DFT results

Crystal	Space group	Case	Method	Result
Cu5Ge	R32	+2.4% biaxial strain in (0001), no Poisson relaxation	DFT (PBEsol)	density of states within about 0.2 eV of the Fermi level 0.300 states/eV per atom; energy relative to the unstrained cell 14.21 meV/atom; mean in-plane stress, positive in tension 7.418 GPa
Ge3SeS5	R3	fixed Pt3SeS5 cell	SCAN+rVV10	density of states within about 0.2 eV of the Fermi level 0.074 states/eV per atom